Simulation summary

orthorhombic Rh₂InSi (rhodium indium silicide) (space group Cmcm, orthorhombic) was studied in r2SCAN meta-GGA, where its σ_abs/V for a small spherical nanoparticle in water at λ = 400–700 nm equals 17 μm²/μm³ and its σ_abs/V for a small spherical nanoparticle in water at λ = 700–1350 nm equals 8.0 μm²/μm³. orthorhombic Y₃Ni₃Ga intermetallic (space group Cmcm, orthorhombic) was studied in r2SCAN meta-GGA, where its σ_abs/V for a small spherical nanoparticle in water at λ = 400–700 nm equals 19 μm²/μm³ and its σ_abs/V for a small spherical nanoparticle in water at λ = 700–1350 nm equals 5.6 μm²/μm³. Within r2SCAN meta-GGA, orthorhombic Ca₄Cu₄Si₃ (calcium copper silicide) (space group Cmcm, orthorhombic) is found to have a σ_abs/V for a small spherical nanoparticle in water at λ = 400–700 nm of 23 μm²/μm³ and a σ_abs/V for a small spherical nanoparticle in water at λ = 700–1350 nm of 5.3 μm²/μm³. Within r²SCAN+rVV10, La3CoBi (space group Pm-3m) is found to have a σ_abs/V for a small spherical nanoparticle in water at λ = 400–700 nm of 13 μm²/μm³ and a σ_abs/V for a small spherical nanoparticle in water at λ = 700–1350 nm of 7.5 μm²/μm³. Within r2SCAN meta-GGA, hexagonal ScAuAl intermetallic (space group P6̄2c, hexagonal) is found to have a σ_abs/V for a small spherical nanoparticle in water at λ = 400–700 nm of 16 μm²/μm³ and a σ_abs/V for a small spherical nanoparticle in water at λ = 700–1350 nm of 4.0 μm²/μm³. monoclinic Mg₈In₂Bi intermetallic (space group C2/m, monoclinic) was studied in r2SCAN meta-GGA, where its σ_abs/V for a small spherical nanoparticle in water at λ = 400–700 nm equals 7.9 μm²/μm³ and its σ_abs/V for a small spherical nanoparticle in water at λ = 700–1350 nm equals 2.1 μm²/μm³. orthorhombic NiSc₆S₄ (nickel scandium sulfide) (space group Cmcm, orthorhombic) was studied in r2SCAN meta-GGA, where its σ_abs/V for a small spherical nanoparticle in water at λ = 400–700 nm equals 29 μm²/μm³ and its σ_abs/V for a small spherical nanoparticle in water at λ = 700–1350 nm equals 7.1 μm²/μm³. tetragonal ScPd₁₄Au intermetallic (space group P4/mmm, tetragonal) was studied in r2SCAN meta-GGA, where its σ_abs/V for a small spherical nanoparticle in water at λ = 400–700 nm equals 17 μm²/μm³ and its σ_abs/V for a small spherical nanoparticle in water at λ = 700–1350 nm equals 3.3 μm²/μm³. Within r2SCAN meta-GGA, rhombohedral Sc₄Ru₂RhIn intermetallic (space group R3̄m, rhombohedral) is found to have a σ_abs/V for a small spherical nanoparticle in water at λ = 400–700 nm of 17 μm²/μm³ and a σ_abs/V for a small spherical nanoparticle in water at λ = 700–1350 nm of 5.8 μm²/μm³. Within r2SCAN meta-GGA, tetragonal TiTa₂Cr intermetallic (space group P4/mmm, tetragonal) is found to have a σ_abs/V for a small spherical nanoparticle in water at λ = 400–700 nm of 12 μm²/μm³ and a σ_abs/V for a small spherical nanoparticle in water at λ = 700–1350 nm of 5.7 μm²/μm³. Within r2SCAN meta-GGA, monoclinic SrPd₂Al₈ intermetallic (space group C2/m, monoclinic) is found to have a σ_abs/V for a small spherical nanoparticle in water at λ = 400–700 nm of 12 μm²/μm³ and a σ_abs/V for a small spherical nanoparticle in water at λ = 700–1350 nm of 4.8 μm²/μm³. tetragonal CuAg₂ intermetallic (space group I4/mmm, tetragonal) was studied in r2SCAN meta-GGA, where its σ_abs/V for a small spherical nanoparticle in water at λ = 400–700 nm equals 36 μm²/μm³ and its σ_abs/V for a small spherical nanoparticle in water at λ = 700–1350 nm equals 0.63 μm²/μm³. hexagonal HfVInC (hafnium vanadium indium carbide) (space group P6₃mc, hexagonal) was studied in r2SCAN meta-GGA, where its σ_abs/V for a small spherical nanoparticle in water at λ = 400–700 nm equals 14 μm²/μm³ and its σ_abs/V for a small spherical nanoparticle in water at λ = 700–1350 nm equals 4.2 μm²/μm³. Within r2SCAN meta-GGA, tetragonal NaPt₂Ga₂ intermetallic (space group P4/mbm, tetragonal) is found to have a σ_abs/V for a small spherical nanoparticle in water at λ = 400–700 nm of 20 μm²/μm³ and a σ_abs/V for a small spherical nanoparticle in water at λ = 700–1350 nm of 8.1 μm²/μm³. Within r2SCAN meta-GGA, tetragonal Sc₄Ag₃Sn intermetallic (space group P4/mmm, tetragonal) is found to have a σ_abs/V for a small spherical nanoparticle in water at λ = 400–700 nm of 21 μm²/μm³ and a σ_abs/V for a small spherical nanoparticle in water at λ = 700–1350 nm of 8.3 μm²/μm³. monoclinic CoNiSb₄ (cobalt nickel antimonide) (space group P2/m, monoclinic) was studied in r2SCAN meta-GGA, where its σ_abs/V for a small spherical nanoparticle in water at λ = 400–700 nm equals 8.9 μm²/μm³ and its σ_abs/V for a small spherical nanoparticle in water at λ = 700–1350 nm equals 3.7 μm²/μm³.